Computed values

We ran r²SCAN+rVV10 on PtSe2O5 (C2/c) and found that its S_vib(50 K) is 20.8 J/(mol K), its S_vib(100 K) is 55.2 J/(mol K), its S_vib(200 K) is 120.0 J/(mol K), its S_vib(298 K) is 173.6 J/(mol K), its S_vib(600 K) is 292.0 J/(mol K) and its S_vib(1000 K) is 388.0 J/(mol K).
When Ni4HfS4 (I-42m, no. 121) is calculated with PBEsol+DMFT, the electronic specific heat coefficient is 59.355 mJ/(mol K²).
We ran r²SCAN on CrTa2B6 (P6/mmm, no. 191) and found that its ΔE_hull is 35 meV per atom, its cohesive energy of the solid is 6.88 eV atom⁻¹, its DOS at the Fermi level is 0.20 per eV per atom, its bare electronic specific heat coefficient γ is 4.23 mJ/(mol K²), its crystal density is 10.09 g/cm3 and its ΔE_f with SOC is -0.597 eV atom⁻¹.
We ran r²SCAN on FeTa4As (P4/mcc, no. 124) and found that its ΔE_hull is 79 meV per atom, its cohesive energy of the solid is 6.78 eV atom⁻¹, its DOS at the Fermi level is 0.62 per eV per atom, its bare electronic specific heat coefficient γ is 8.82 mJ/(mol K²), its crystal density is 14.55 g/cm3 and its ΔE_f with SOC is -0.229 eV atom⁻¹.
When CuAu8In2 (C2/m) is calculated with r²SCAN, the ΔE_hull is 21 meV per atom, the cohesive energy of the solid is 3.37 eV atom⁻¹, the DOS at the Fermi level is 0.27 per eV per atom, the bare electronic specific heat coefficient γ is 7.0 mJ/(mol K²), the crystal density is 15.85 g/cm3 and the ΔE_f with SOC is -0.095 eV atom⁻¹.
When CoMg14Sb (P-6m2, no. 187) is calculated with r²SCAN, the ΔE_hull is 114 meV per atom, the cohesive energy of the solid is 1.92 eV atom⁻¹, the DOS at the Fermi level is 0.40 per eV per atom, the bare electronic specific heat coefficient γ is 15.0 mJ/(mol K²), the crystal density is 2.52 g/cm3 and the ΔE_f with SOC is 0.033 eV atom⁻¹.
We ran r²SCAN on Zn4La5Ba (P4/mmm, no. 123) and found that its ΔE_hull is 39 meV per atom, its cohesive energy of the solid is 2.99 eV atom⁻¹, its DOS at the Fermi level is 0.95 per eV per atom, its bare electronic specific heat coefficient γ is 22.4 mJ/(mol K²) and its crystal density is 5.87 g/cm3.
When LaPtZnGa2 (Imm2) is calculated with r²SCAN, the ΔE_hull is 25 meV per atom, the cohesive energy of the solid is 4.18 eV atom⁻¹, the DOS at the Fermi level is 0.44 per eV per atom, the bare electronic specific heat coefficient γ is 5.15 mJ/(mol K²), the crystal density is 9.05 g/cm3 and the ΔE_f with SOC is -0.818 eV atom⁻¹.
We ran r²SCAN+rVV10 on Sn6SbTe3S2 (C2/m, no. 12) and found that its ΔE_hull is 72 meV per atom, its cohesive energy of the solid is 3.35 eV atom⁻¹, its DOS at the Fermi level is 0.33 per eV per atom, its bare electronic specific heat coefficient γ is 9.2 mJ/(mol K²), its crystal density is 6.25 g/cm3 and its ΔE_f with SOC is -0.236 eV atom⁻¹.
When Co3(C2O4)(SeO3)2 (C2/m) is calculated with r²SCAN+U, the C_V at 50 K is 53 J/(mol K), the C_V at 100 K is 136 J/(mol K), the C_V at 200 K is 238 J/(mol K), the C_V at 298 K is 296 J/(mol K), the C_V at 600 K is 371 J/(mol K) and the C_V at 1000 K is 401 J/(mol K).
We ran PBEsol+DMFT on IrCoTa2Zr2Si4 (C222, no. 21) and found that its electronic specific heat coefficient is 33.29 mJ/(mol K²).
When Ga4Cu4Ti3 (Immm, no. 71) is calculated with r²SCAN, the ΔE_hull is 23 meV per atom, the cohesive energy of the solid is 4.06 eV atom⁻¹, the DOS at the Fermi level is 0.45 per eV per atom, the bare electronic specific heat coefficient γ is 11.7 mJ/(mol K²) and the crystal density is 7.21 g/cm3.
When Au3ZnSb2 (I4/mmm) is calculated with r²SCAN, the ΔE_hull is 111 meV per atom, the cohesive energy of the solid is 2.81 eV atom⁻¹, the DOS at the Fermi level is 0.41 per eV per atom, the bare electronic specific heat coefficient γ is 5.82 mJ/(mol K²), the crystal density is 11.38 g/cm3 and the ΔE_f with SOC is -0.006 eV atom⁻¹.
When ordered Ta0.5Nb0.5W (Imm2, no. 44) is calculated with PBEsol+DMFT, the electronic specific heat coefficient is 2.888 mJ/(mol K²).
When AuNi2Pt3 (P4/mmm, no. 123) (at 5 GPa) is calculated with PBEsol+DMFT, the electronic specific heat coefficient is 37.686 mJ/(mol K²).
We ran r²SCAN on InNb4Ta (C2/m, no. 12) and found that its ΔE_hull is 73 meV per atom, its cohesive energy of the solid is 6.01 eV atom⁻¹, its DOS at the Fermi level is 0.93 per eV per atom, its bare electronic specific heat coefficient γ is 13.20 mJ/(mol K²), its crystal density is 9.90 g/cm3 and its ΔE_f with SOC is 0.003 eV atom⁻¹.
When RhCa3As2 (Pnma, no. 62) is calculated with r²SCAN, the ΔE_hull is 59 meV per atom, the cohesive energy of the solid is 4.03 eV atom⁻¹, the DOS at the Fermi level is 0.32 per eV per atom, the bare electronic specific heat coefficient γ is 4.56 mJ/(mol K²) and the crystal density is 4.33 g/cm3.
When CuPdMn2N (P4/mmm, no. 123) is calculated with r²SCAN, the ΔE_hull is 76 meV per atom, the cohesive energy of the solid is 4.23 eV atom⁻¹, the DOS at the Fermi level is 0.27 per eV per atom, the bare electronic specific heat coefficient γ is 3.25 mJ/(mol K²) and the crystal density is 7.98 g/cm3.
Measurements on Pd5As (monoclinic) find a density of 11.33 g/cm³ (single crystal, measured density). When Pd5As (C2/m) is calculated with r²SCAN, the ΔE_hull is 0.0 meV per atom, the cohesive energy of the solid is 4.17 eV atom⁻¹, the DOS at the Fermi level is 0.49 per eV per atom, the bare electronic specific heat coefficient γ is 6.96 mJ/(mol K²) and the crystal density is 11.12 g/cm3.
We ran r²SCAN+rVV10 on Bi3Tm5 (Pnma, no. 62) (remark: 4f levels left out) and found that its ΔE_hull is 0.0 meV per atom, its DOS at the Fermi level is 0.65 per eV per atom, its bare electronic specific heat coefficient γ is 12.16 mJ/(mol K²), its crystal density is 11.08 g/cm3 and its ΔE_f with SOC is -0.775 eV atom⁻¹.
We ran r²SCAN on CaY4Al5 (P4/mmm) and found that its ΔE_hull is 73 meV per atom, its cohesive energy of the solid is 4.04 eV atom⁻¹, its DOS at the Fermi level is 0.40 per eV per atom, its bare electronic specific heat coefficient γ is 9.4 mJ/(mol K²) and its crystal density is 3.71 g/cm3.
When MoZnSr2O6 (I4/m, no. 87) is calculated with a learned potential, harmonic, on a structure that the potential relaxed and DFT didn't, the upper-to-lower edge frequency ratio of the lowest phonon band gap (machine-learning potential, 1 if no gap) is 1.08, the E_ZP (ML potential) is 58.4 meV per atom and the vibrational entropy at 298 K from a machine-learning potential is 233 J/(mol K).
When ZnAs2O4 (P42/mbc, no. 135) is calculated with r²SCAN, the C_V at 50 K is 29.4 J/(mol K), the C_V at 100 K is 65.1 J/(mol K), the C_V at 200 K is 112.0 J/(mol K), the C_V at 298 K is 136.5 J/(mol K), the C_V at 600 K is 163.1 J/(mol K) and the C_V at 1000 K is 170.1 J/(mol K).
When Sc8CAs3S3 (R-3m) is calculated with r²SCAN, the ΔE_hull is 70 meV per atom, the cohesive energy of the solid is 5.40 eV atom⁻¹, the DOS at the Fermi level is 0.55 per eV per atom, the bare electronic specific heat coefficient γ is 19.5 mJ/(mol K²) and the crystal density is 3.93 g/cm3.